{"formula": "B2 Hf1", "case": "(10-11)-oriented film, ≈15 Å thick, Hf → Ti substitution at the outermost Hf sites", "xc": "PBEsol+DMFT", "linear specific heat coefficient γ [mJ/(mol K²)]": 1.461}